Simulation summary

With r2SCAN+U, we obtain for Na2FeSO4F3 in P21/m a vibrational entropy (50 K) of 24 J/(mol K), a vibrational entropy (100 K) of 76 J/(mol K), a vibrational entropy (200 K) of 172 J/(mol K), a vibrational entropy (298 K) of 248 J/(mol K), a vibrational entropy (600 K) of 408 J/(mol K) and a vibrational entropy (1000 K) of 539 J/(mol K).